First-principles data

La6NTe5 (C2/m, no. 12); r2SCAN+rVV10; La–N nearest-neighbor distance 2.67 Å; La–Te nearest-neighbor distance 3.18 Å
C10H16Cl5Cu3N4Se2 (C2/c, no. 15); r2SCAN+rVV10; H–C nearest-neighbor distance 1.07 Å; N–C nearest-neighbor distance 1.35 Å; C–Se nearest-neighbor distance 1.88 Å; Cu–Cl nearest-neighbor distance 2.13 Å
BaAg2AsSe4 (I222); r2SCAN+rVV10; As–Se nearest-neighbor distance 2.47 Å; Ag–Se nearest-neighbor distance 2.57 Å; Ba–Se nearest-neighbor distance 3.38 Å
C6H11N3O6 (P-1, no. 2); r2SCAN+rVV10; H–O nearest-neighbor distance 0.97 Å; C–H nearest-neighbor distance 1.08 Å; C–O nearest-neighbor distance 1.22 Å; O–N nearest-neighbor distance 1.24 Å; C–N nearest-neighbor distance 1.35 Å
Zr2IrPt3Si4 (P-4m2, no. 115); r2SCAN; Pt–Si nearest-neighbor distance 2.35 Å; Ir–Si nearest-neighbor distance 2.45 Å; Zr–Si nearest-neighbor distance 2.88 Å
SrPdAg4 (F-43m, no. 216); r2SCAN; Ag–Ag nearest-neighbor distance 2.76 Å; Pd–Ag nearest-neighbor distance 3.25 Å; Sr–Ag nearest-neighbor distance 3.25 Å
UNi4Zn (F-43m, no. 216); r2SCAN; Ni–Ni nearest-neighbor distance 2.39 Å; Ni–Zn nearest-neighbor distance 2.83 Å; U–Ni nearest-neighbor distance 2.84 Å
C11H8F7N2O3PS (Pc); r2SCAN+rVV10; C–H nearest-neighbor distance 1.08 Å; C–F nearest-neighbor distance 1.33 Å; C–N nearest-neighbor distance 1.34 Å; O–S nearest-neighbor distance 1.45 Å; P–F nearest-neighbor distance 1.59 Å
ZnGa15 (P-6m2, no. 187); r2SCAN; Zn–Ga nearest-neighbor distance 2.65 Å; Ga–Ga nearest-neighbor distance 2.73 Å
Ba3Fe3TaSi2O14 (P321); r2SCAN+U; Si–O nearest-neighbor distance 1.60 Å; Fe–O nearest-neighbor distance 1.87 Å; Ta–O nearest-neighbor distance 1.99 Å; Ba–O nearest-neighbor distance 2.68 Å
Li2PdSe2 (Cmc21); r2SCAN; Pd–Se nearest-neighbor distance 2.48 Å; Li–Se nearest-neighbor distance 2.59 Å
AuZn5Ga2 (Cm, no. 8); r2SCAN; Zn–Zn nearest-neighbor distance 2.52 Å; Au–Zn nearest-neighbor distance 2.59 Å; Au–Ga nearest-neighbor distance 2.61 Å
LiCeBiS4 (Imma, no. 74); r2SCAN+rVV10; Li–S nearest-neighbor distance 2.56 Å; Ce–S nearest-neighbor distance 2.70 Å; Bi–S nearest-neighbor distance 2.80 Å
TiVO4 (I41md, no. 109); r2SCAN+U; V–O nearest-neighbor distance 1.89 Å; Ti–O nearest-neighbor distance 1.93 Å
Sr2CoIrO6 (P-1); r2SCAN+U; Ir–O nearest-neighbor distance 1.93 Å; Co–O nearest-neighbor distance 2.05 Å; Sr–O nearest-neighbor distance 2.52 Å
CsCeCoSe3 (Cmcm, no. 63); r2SCAN+rVV10; Co–Se nearest-neighbor distance 2.41 Å; Ce–Se nearest-neighbor distance 2.89 Å; Cs–Se nearest-neighbor distance 3.58 Å
Ag2ZrF6 (P42/mnm, no. 136); r2SCAN; Zr–F nearest-neighbor distance 2.01 Å; Ag–F nearest-neighbor distance 2.38 Å
Hf2PTe (P63/mmc, no. 194); r2SCAN; Hf–P nearest-neighbor distance 2.54 Å; Hf–Te nearest-neighbor distance 3.00 Å
TiNb2Pt (Ama2, no. 40); r2SCAN; Ti–Nb nearest-neighbor distance 2.55 Å; Nb–Nb nearest-neighbor distance 2.57 Å; Ti–Pt nearest-neighbor distance 2.83 Å
Pt6Zn5Si (Immm); r2SCAN; Pt–Si nearest-neighbor distance 2.53 Å; Pt–Zn nearest-neighbor distance 2.60 Å
Ti2VSb (P42/mmc, no. 131); r2SCAN; Ti–Ti nearest-neighbor distance 2.54 Å; V–V nearest-neighbor distance 2.59 Å; Ti–Sb nearest-neighbor distance 2.87 Å
Cr4P3 (C2/m, no. 12); r2SCAN; Cr–P nearest-neighbor distance 2.30 Å
Tl2U3NpO12 (R-3m, no. 166); r2SCAN+U; U–O nearest-neighbor distance 2.01 Å; Np–O nearest-neighbor distance 2.24 Å; Tl–O nearest-neighbor distance 2.97 Å
CoCrWO6 (P42nm); r2SCAN+U; W–O nearest-neighbor distance 1.89 Å; Co–O nearest-neighbor distance 1.91 Å; Cr–O nearest-neighbor distance 1.95 Å
Pd5SbP (P4/mmm, no. 123); r2SCAN; Pd–P nearest-neighbor distance 2.42 Å; Pd–Sb nearest-neighbor distance 2.80 Å
Fr2Zn3S4 (Ibam, no. 72); r2SCAN+rVV10; Zn–S nearest-neighbor distance 2.32 Å; Fr–S nearest-neighbor distance 3.58 Å
Y3Ir2Ga7 (Cmmm, no. 65); r2SCAN; Ir–Ga nearest-neighbor distance 2.45 Å; Y–Ga nearest-neighbor distance 2.97 Å
ZnGa2Te3Se (P1, no. 1); r2SCAN+rVV10; Ga–Se nearest-neighbor distance 2.44 Å; Zn–Se nearest-neighbor distance 2.48 Å; Ga–Te nearest-neighbor distance 2.62 Å
C7H12N12O4S (P-1, no. 2); r2SCAN+rVV10; H–O nearest-neighbor distance 0.96 Å; H–N nearest-neighbor distance 1.03 Å; C–H nearest-neighbor distance 1.09 Å; O–N nearest-neighbor distance 1.24 Å; N–N nearest-neighbor distance 1.30 Å; C–N nearest-neighbor distance 1.33 Å
Ta3NbRu2 (Cmmm); r2SCAN; Ta–Ru nearest-neighbor distance 2.73 Å; Ta–Nb nearest-neighbor distance 2.76 Å
TiCo6As4 (P-6m2, no. 187); r2SCAN; Co–As nearest-neighbor distance 2.25 Å; Ti–As nearest-neighbor distance 2.77 Å
TlHgScF6 (P312, no. 149); r2SCAN; Sc–F nearest-neighbor distance 2.03 Å; Hg–F nearest-neighbor distance 2.31 Å; Tl–F nearest-neighbor distance 2.79 Å